With MACE-MPA-0 (machine-learned potential), we obtain for B2 Cd2 Fe3 in #65 a cell volume of 170.2 Å³, a number of atoms in the cell of 14 and a volume per atom of 12.16 Å³.
With MACE-MPA-0 (machine-learned potential), we obtain for Ir1 Mo2 Rh1 in #123 a cell volume of 59.50 Å³, a number of formula units Z of 1 and a volume per atom of 14.88 Å³.
With PET-MAD-S 1.6 (machine-learned potential), we obtain for MgIn in R-3m a cell volume (hexagonal axes) of 136.3 Å³ and a number of formula units Z of 3.
With PBEsol+D4, we obtain for Al4 Cd1 Mg1 O8 in #216 a cell volume (56 atoms) of 555.6 Å³.
Calculations on I5 K4 Tl1 in #87 with r2SCAN+rVV10 yield a cell volume (20 atoms) of 856.2 Å³.
With r2SCAN+rVV10, we obtain for C3 Cu1 Te1 in #164 a cell volume (Z = 2) of 163.2 Å³.
Calculations on Ag3In in P-3m1 with r2SCAN yield a cell volume of 75.55 Å³, a number of formula units Z of 1 and a volume per atom of 18.89 Å³.
Calculations on Al1 Mn1 Si1 in #129 with r2SCAN yield a cell volume (6 atoms) of 83.58 Å³.
Calculations on GaAl2BSb4 in Pmm2 with PBEsol yield a cell volume of 208.5 Å³ and a number of atoms in the cell of 8.
With r2SCAN, we obtain for Ag2 Au1 Ba1 Pt2 in #66 a cell volume (24 atoms) of 504.5 Å³.
Calculations on Cu2 Ga1 Ni3 in #12 with PBEsol yield a cell volume (Z = 2) of 133.1 Å³ and a volume per atom of 11.09 Å³.
With PBEsol, we obtain for Cd1 O6 Sc2 Si1 in #146 a cell volume (hexagonal axes, Z = 6) of 642.6 Å³.
With PET-MAD-S 1.6 (machine-learned potential), we obtain for Ag1 Au2 Ga1 in #216 a cell volume of 276.7 Å³ and a number of formula units Z of 4.
Calculations on Ca1 Cu1 O7 P2 in #14 with r2SCAN+U yield a cell volume (Z = 4) of 518.3 Å³.
With r2SCAN+U, we obtain for Zn7FeGaO10 in R3m a cell volume (hexagonal axes) of 652.6 Å³ and a number of atoms in the cell of 57.
With TM, we obtain for Pt3 Ta1 in #221 a cell volume of 61.91 Å³ and a number of atoms in the cell of 4.